Computed values

With PET-MAD, harmonic (on a structure that the potential relaxed and DFT didn't), we obtain for orthorhombic Na₂ZnTe₂ [No. 72] a ratio of the lowest phonon gap's upper edge to its lower (1 if there is no gap) by a learned potential of 1, a zero-point energy by a learned potential of 20.4 meV per atom, a vibrational entropy at 298 K by a learned potential of 221.0 J/(mol K) and a harmonic heat capacity at 298 K by a learned potential of 121.5 J/(mol K).

Calculations on Ga3P2Sb [I-4m2] with PBEsol yield a lowest optical phonon at the zone centre (negative if imaginary) of 62.32 cm⁻¹, a mean linear thermal expansion coefficient at 300 K of 5.780 10⁻⁶/K, a mean Grüneisen parameter at 300 K of 0.740, a heat capacity at constant pressure at 300 K of 136.38 J/(mol K) and an entropy at 298.15 K of 184.08 J/(mol K).

With r2SCAN, harmonic, we obtain for tetragonal LiPdH [No. 123] (element: H) a ratio of the lowest phonon gap's upper edge to its lower (1 if there is no gap) by r2SCAN of 1.42, a zero-point energy by r2SCAN of 89.0 meV per atom, a vibrational entropy at 298 K by r2SCAN of 58.8 J/(mol K), a mean frequency of H's vibrations by r2SCAN of 973 cm⁻¹, a mean force constant of H by r2SCAN of 65 N/m and a root-mean-square displacement of H along one axis at 0 K by r2SCAN of 0.142 Å.

Calculations on tetragonal Nb₃Ge₂ [No. 127] (element: Ge) with a learned potential, harmonic, on a structure that the potential relaxed and DFT didn't yield a ratio of the lowest phonon gap's upper edge to its lower (1 if there is no gap) by a learned potential of 1, a zero-point energy by a learned potential of 35.6 meV per atom, a vibrational entropy at 298 K by a learned potential of 148.0 J/(mol K), a mean frequency of Ge's vibrations by a learned potential of 216 cm⁻¹ and a root-mean-square displacement of Ge along one axis at 298 K by a learned potential of 0.061 Å.